DFT results

Q: What does r²SCAN+rVV10 shifted to the HSE06 gap give for Na₂NpSbSe₄ (P2/m)?
A: The calculated onset above band gap is 0.53 eV, the direct absorption at 589 nm is 1.4 per μm and the efficiency of an ideal solar cell 0.5 μm thick by direct absorption is 19.0 %.

Q: What does r²SCAN+rVV10 shifted to the HSE06 gap give for SrLaSe2F (P4/nmm)?
A: The calculated onset above band gap is 0.05 eV, the onset of direct absorption at 10 per μm is 3.07 eV, the direct absorption at 589 nm is 0.40 per μm and the efficiency of an ideal solar cell 0.5 μm thick by direct absorption is 11.0 %.

Task: estimate the r²SCAN+rVV10 shifted to the HSE06 gap result for RbKP3 (Fmmm).
Answer: calculated onset above band gap 0.37 eV, onset of direct absorption at 10 per μm 2.10 eV, direct absorption at 589 nm 10 per μm and efficiency of an ideal solar cell 0.5 μm thick by direct absorption 22.0 %

Task: estimate the r²SCAN shifted to the HSE06 gap with spin–orbit coupling result for IrTe₆Br₃ (R3̄c).
Answer: calculated onset above band gap 0.26 eV, onset of direct absorption at 10 per μm 2.00 eV, direct absorption at 589 nm 17 per μm and efficiency of an ideal solar cell 0.5 μm thick by direct absorption 23.8 %

Q: What does r²SCAN shifted to the HSE06 gap give for Mg₃P₂ (P3̄m1)?
A: The calculated onset above band gap is 1.13 eV, the onset of direct absorption at 10 per μm is 3.19 eV, the direct absorption at 589 nm is 0.00 per μm and the efficiency of an ideal solar cell 0.5 μm thick by direct absorption is 4.2 %.

Task: estimate the r²SCAN shifted to the HSE06 gap result for Na₂BaSi₄ (Ima2).
Answer: calculated onset above band gap 0.31 eV, onset of direct absorption at 10 per μm 2.03 eV, direct absorption at 589 nm 12 per μm and efficiency of an ideal solar cell 0.5 μm thick by direct absorption 22.8 %

Task: estimate the r²SCAN+U+rVV10 shifted to the HSE06 gap result for RbPbVCl₆ (P312).
Answer: calculated onset above band gap 0.02 eV, onset of direct absorption at 10 per μm 3.54 eV, direct absorption at 589 nm 0.00 per μm and efficiency of an ideal solar cell 0.5 μm thick by direct absorption 8.7 %

Task: estimate the r²SCAN shifted to the HSE06 gap result for CoCrS₃ (P2₁/m).
Answer: calculated onset above band gap 0.58 eV, onset of direct absorption at 10 per μm 1.67 eV, direct absorption at 589 nm 30 per μm and efficiency of an ideal solar cell 0.5 μm thick by direct absorption 15.2 %

Q: What does r²SCAN+rVV10 shifted to the HSE06 gap give for Cs₆Po₂O (P3̄m1)?
A: The calculated onset above band gap is 0.12 eV, the onset of direct absorption at 10 per μm is 2.92 eV, the direct absorption at 589 nm is 0.00 per μm and the efficiency of an ideal solar cell 0.5 μm thick by direct absorption is 12.8 %.

Q: What does r²SCAN+U shifted to the HSE06 gap give for Ce₂Th₃O₉ (I4̄m2)?
A: The calculated onset above band gap is 0.03 eV, the onset of direct absorption at 10 per μm is 2.37 eV, the direct absorption at 589 nm is 2.7 per μm and the efficiency of an ideal solar cell 0.5 μm thick by direct absorption is 17.0 %.

Task: estimate the r²SCAN+U shifted to the HSE06 gap result for Ag2CuFeO4 (P2/m).
Answer: calculated onset above band gap 0.10 eV, onset of direct absorption at 10 per μm 1.68 eV, direct absorption at 589 nm 38 per μm and efficiency of an ideal solar cell 0.5 μm thick by direct absorption 29.6 %

Task: estimate the r²SCAN+rVV10 shifted to the HSE06 gap result for CsLiLa₂Se₄ (Cmcm).
Answer: calculated onset above band gap 0.47 eV, onset of direct absorption at 10 per μm 3.22 eV, direct absorption at 589 nm 0.00 per μm and efficiency of an ideal solar cell 0.5 μm thick by direct absorption 5.4 %

Task: estimate the r²SCAN+rVV10 shifted to the HSE06 gap result for Nb₄H₃S₈ (P6̄m2).
Answer: calculated onset above band gap 0.08 eV, onset of direct absorption at 10 per μm 0.87 eV, direct absorption at 589 nm 3.6 per μm and efficiency of an ideal solar cell 0.5 μm thick by direct absorption 19.6 %

Task: estimate the r²SCAN+rVV10 shifted to the HSE06 gap result for Ba₂MgAl₂Sb₄ (C2/m).
Answer: calculated onset above band gap 0.72 eV, onset of direct absorption at 10 per μm 1.68 eV, direct absorption at 589 nm 20 per μm and efficiency of an ideal solar cell 0.5 μm thick by direct absorption 2.1 %

Q: What does r²SCAN+rVV10 shifted to the HSE06 gap give for Sn2TeSe6 (C2/m)?
A: The calculated onset above band gap is 0.78 eV, the onset of direct absorption at 10 per μm is 1.71 eV, the direct absorption at 589 nm is 31 per μm and the efficiency of an ideal solar cell 0.5 μm thick by direct absorption is 9.4 %.

Q: What does r²SCAN+rVV10 shifted to the HSE06 gap give for Pd₂AuF₆ (C2/m)?
A: The calculated onset above band gap is 0.07 eV, the onset of direct absorption at 10 per μm is 2.14 eV, the direct absorption at 589 nm is 5.3 per μm and the efficiency of an ideal solar cell 0.5 μm thick by direct absorption is 20.1 %.

Task: estimate the r²SCAN+rVV10 shifted to the HSE06 gap result for AgHg₂RhF₈ (P2/m).
Answer: calculated onset above band gap 0.32 eV, onset of direct absorption at 10 per μm 4.09 eV, direct absorption at 589 nm 0.00 per μm and efficiency of an ideal solar cell 0.5 μm thick by direct absorption 12.2 %

Task: estimate the r²SCAN+rVV10 shifted to the HSE06 gap result for Cs₅CoO₂Te (P4/mmm).
Answer: calculated onset above band gap 0.03 eV, onset of direct absorption at 10 per μm 2.08 eV, direct absorption at 589 nm 13 per μm and efficiency of an ideal solar cell 0.5 μm thick by direct absorption 16.4 %

Task: estimate the r²SCAN shifted to the HSE06 gap with spin–orbit coupling result for CsRb₂Pb₂Br₇ (C2/m).
Answer: calculated onset above band gap 0.00 eV, onset of direct absorption at 10 per μm 2.64 eV, direct absorption at 589 nm 4.7 per μm and efficiency of an ideal solar cell 0.5 μm thick by direct absorption 25.4 %

Q: What does r²SCAN+rVV10 shifted to the HSE06 gap give for Sn₄Se₃S (Pm)?
A: The calculated onset above band gap is 0.45 eV, the onset of direct absorption at 10 per μm is 1.86 eV, the direct absorption at 589 nm is 30 per μm and the efficiency of an ideal solar cell 0.5 μm thick by direct absorption is 20.2 %.

Q: What does r²SCAN shifted to the HSE06 gap with spin–orbit coupling give for HgZnTe₂ (R3m)?
A: The calculated onset above band gap is 0.00 eV, the onset of direct absorption at 10 per μm is 2.15 eV, the direct absorption at 589 nm is 9.2 per μm and the efficiency of an ideal solar cell 0.5 μm thick by direct absorption is 17.4 %.

Task: estimate the r²SCAN shifted to the HSE06 gap result for Ge₄Se₃S (Pmn2₁).
Answer: calculated onset above band gap 0.05 eV, onset of direct absorption at 10 per μm 1.45 eV, direct absorption at 589 nm 54 per μm and efficiency of an ideal solar cell 0.5 μm thick by direct absorption 31.6 %

Task: estimate the r²SCAN+rVV10 shifted to the HSE06 gap result for TcBr₃ (Pmmn).
Answer: calculated onset above band gap 0.03 eV, onset of direct absorption at 10 per μm 1.65 eV, direct absorption at 589 nm 5.2 per μm and efficiency of an ideal solar cell 0.5 μm thick by direct absorption 29.7 %

Q: What does r²SCAN+rVV10 shifted to the HSE06 gap give for C14H14N4O7 (P21)?
A: The calculated onset above band gap is 0.01 eV, the onset of direct absorption at 10 per μm is 2.87 eV, the direct absorption at 589 nm is 0.00 per μm and the efficiency of an ideal solar cell 0.5 μm thick by direct absorption is 9.5 %.

Q: What does r²SCAN+rVV10 shifted to the HSE06 gap give for TlBiSnS₃ (P2₁/m)?
A: The calculated onset above band gap is 0.34 eV, the onset of direct absorption at 10 per μm is 1.99 eV, the direct absorption at 589 nm is 16 per μm and the efficiency of an ideal solar cell 0.5 μm thick by direct absorption is 24.2 %.

Q: What does r²SCAN shifted to the HSE06 gap give for KCuPdS₅ (P2₁/m)?
A: The calculated onset above band gap is 0.09 eV, the onset of direct absorption at 10 per μm is 2.13 eV, the direct absorption at 589 nm is 6.4 per μm and the efficiency of an ideal solar cell 0.5 μm thick by direct absorption is 20.0 %.

Task: estimate the r²SCAN+rVV10 shifted to the HSE06 gap result for Ba2InAsO (P21/m).
Answer: calculated onset above band gap 0.21 eV, onset of direct absorption at 10 per μm 1.70 eV, direct absorption at 589 nm 17 per μm and efficiency of an ideal solar cell 0.5 μm thick by direct absorption 25.4 %

Q: What does r²SCAN+rVV10 shifted to the HSE06 gap give for Na₂ThTe₃ (C2/m)?
A: The calculated onset above band gap is 0.40 eV, the onset of direct absorption at 10 per μm is 2.90 eV, the direct absorption at 589 nm is 0.00 per μm and the efficiency of an ideal solar cell 0.5 μm thick by direct absorption is 8.5 %.

Task: estimate the r²SCAN shifted to the HSE06 gap result for Rb₂RhF₆ (P3̄m1).
Answer: calculated onset above band gap 0.07 eV, onset of direct absorption at 10 per μm 3.48 eV, direct absorption at 589 nm 0.00 per μm and efficiency of an ideal solar cell 0.5 μm thick by direct absorption 4.6 %

Q: What does r²SCAN+rVV10 shifted to the HSE06 gap give for CsCdScSe₃ (P2₁/m)?
A: The calculated onset above band gap is 0.25 eV, the onset of direct absorption at 10 per μm is 3.17 eV, the direct absorption at 589 nm is 0.00 per μm and the efficiency of an ideal solar cell 0.5 μm thick by direct absorption is 5.3 %.

Q: What does r²SCAN shifted to the HSE06 gap give for Ca4SnS5 (I4/mmm)?
A: The calculated onset above band gap is 0.00 eV, the onset of direct absorption at 10 per μm is 1.74 eV, the direct absorption at 589 nm is 16 per μm and the efficiency of an ideal solar cell 0.5 μm thick by direct absorption is 25.0 %.

Q: What does r²SCAN+rVV10 shifted to the HSE06 gap give for SrCaAsBr (R3m)?
A: The calculated onset above band gap is 0.11 eV, the onset of direct absorption at 10 per μm is 2.53 eV, the direct absorption at 589 nm is 0.00 per μm and the efficiency of an ideal solar cell 0.5 μm thick by direct absorption is 17.3 %.